Calculated properties

TiTaOs8 in Pm, (102) surface; r2SCAN; E_surf 3.0 J/m^2